Formula  Symmetry  Functional  Result
CsHB2P2O9  #14  r2SCAN shifted to the HSE06 gap  refractive index at 589 nm at 36° to the c axis 1.56; refractive index at 589 nm for light polarized at 44° to a 1.57; refractive index nb at 589 nm 1.58
Np2Al2O5  #123  r2SCAN shifted to the HSE06 gap  n(E ⊥ c) at 589 nm 3.32; refractive index nc at 589 nm 2.76